crystal & space group & case & theory & band gap used in the calculation (HSE06 with spin-orbit coupling) [eV] \\
\hline
wurtzstannite ZnCu$_{2}$GeS$_{4}$ & - & - & r2SCAN's bands fitted to HSE06's (with spin-orbit coupling) & 1.76 \\
WAu$_{4}$O$_{5}$ & No. 79 & temperature: 600, bands: hse06, carriers: holes, doping: 19 & r2SCAN's bands fitted to HSE06's (with spin-orbit coupling) & 1.28 \\
Cd2SnGeP4 & I-4 & - & r2SCAN's bands fitted to HSE06's (with spin-orbit coupling) & 1.51 \\
MoYBaKO$_{6}$ & No. 216 & temperature: 900, bands: hse06, carriers: electrons, doping: 19 & r2SCAN's bands fitted to HSE06's (with spin-orbit coupling) & 3.16 \\